We ran SevenNet-0 (machine-learned potential) on the (11-20) facet of Al3Ag5 (R3m) (7.3 Å slab) and found that its surface energy per unit area is 0.8 J/m². We ran SevenNet-0 (machine-learned potential) on the (11-20) facet of Pd2Te3 (R-3m) (6.0 Å slab) and found that its surface energy per unit area is 0.2 J/m². When the (001) facet of Mg4BaSi3 (P4/mmm) (outermost layer half a layer of Ba, subsurface Si) is calculated with r²SCAN, the surface energy per unit area is 1.1 J/m². We ran r²SCAN on the (10-10) facet of AlZnLa3S7 (P63) and found that its surface energy per unit area is 0.6 J/m². We ran r²SCAN on the (114) facet of Sn4Ga7InMg4N16 (I-4) and found that its surface energy per unit area is 1.9 J/m². When the (10-10) facet of GaNi2 (P63/mmc) (without spin polarization) is calculated with r²SCAN, the surface energy per unit area is 2.0 J/m². When the (01-15) surface of Ga2ZrI6 (R-3) is calculated with r²SCAN+D4, the surface energy per unit area is 0.1 J/m². When the (11-20) facet of IrLiRb2H6 (P-3m1) (11.8 Å slab) is calculated with PET-OMat-S+D3(BJ) (machine-learned potential), the surface energy per unit area is 0.5 J/m². We ran r²SCAN on the (010) facet of ZnMgSi2N4 (Pc) and found that its surface energy per unit area is 2.1 J/m². When the (100) facet of Ga5P4Sb (I-4) (13.2 Å slab) is calculated with r²SCAN, the surface energy per unit area is 1.1 J/m². When the (131) facet of GaSc2P (Cmcm) is calculated with r²SCAN+rVV10, the surface energy per unit area is 1.4 J/m². We ran r²SCAN on the (010) surface of SnB4O7 (Pmn21) (ending in Sn (out of SnB2) over 2 O, 2 B (out of SnB2) and O) and found that its surface energy per unit area is 0.5 J/m². When the (001) facet of MgCe (P4/mmm) (outermost layer half a layer of Mg, subsurface Ce) is calculated with r²SCAN, the surface energy per unit area is 1.0 J/m². When the (100) facet of Rh7Cr3 (C2/m) (13.2 Å slab) is calculated with GGA-PBEsol (remark: not the ground state), the surface energy per unit area is 2.8 J/m². We ran r²SCAN+rVV10 on the (310) facet of cobalt triantimonide skutterudite (without spin polarization) (remark: may be polar) and found that its surface energy per unit area is 1.2 J/m². We ran r²SCAN on the (211) facet of Zn9Co4 (I-43m) and found that its surface energy per unit area is 1.5 J/m². When the (110) surface of Mg8Pd (I4/mmm) (ending in 2 Mg over Mg) is calculated with r²SCAN, the surface energy per unit area is 0.7 J/m². When the (011) facet of Rh2Ni (Immm) is calculated with r²SCAN, the surface energy per unit area is 2.4 J/m². When the (102) facet of Pt4Zn5Mg3O16 (P2) is calculated with r²SCAN (remark: may be polar), the surface energy per unit area is 1.8 J/m². When the (31-1) facet of Al2Fe8Si (C2/m) is calculated with r²SCAN, the surface energy per unit area is 2.2 J/m². When the (019) facet of Sn4Au4Ba3 (Immm) is calculated with r²SCAN (remark: perhaps lowered by a distortion), the surface energy per unit area is 0.6 J/m². When the (11-20) facet of HgMgTeSe (R3m) is calculated with r²SCAN+rVV10, the surface energy per unit area is 0.4 J/m². We ran r²SCAN on the (001) surface of Ti7Mn8Sn5 (I4/m) and found that its surface energy per unit area is 1.4 J/m². We ran r²SCAN on the (30-31) facet of PtLi2 (P6/mmm) and found that its surface energy per unit area is 0.9 J/m².